DFT results

r²SCAN gives a neutral Si vacancy in CdZnSi2As4 [I-4] (site 2d at 0 0.5 0.75, Si-rich) (remark: ends as another defect, in which one As atom has moved into the empty site) a change of net moment of 0.0 μB. r²SCAN predicts that a neutral Si vacancy in Si(CN2)2 [Pn-3m] (Si-rich) has a change of net moment of 0.0 μB. r²SCAN predicts that a neutral v_Hg center in Hg1 S3 Zn2 [Fdd2] (at the Hg-rich extreme) has a change of net moment of 0.0 μB. r²SCAN+U predicts that a neutral v_Fe center in Ba3 Fe1 O7 Sb1 [I4mm] (at the Fe-rich extreme) has a change of net moment of 2 μB. r²SCAN+U predicts that a neutral O vacancy in TaMo2O8 [Cm] (site 2a at 0.67 0 0.46, O-rich) has a change of net moment of 2 μB. r²SCAN predicts that a neutral v_Ti center in beta-dibarium titanate (at the Ti-rich extreme) has a change of net moment of 0.0 μB. r²SCAN gives a neutral v_Si center in y-YPS (2e (0.71, 0.25, 0.13), Si-rich environment) a change of net moment of 0.0 μB.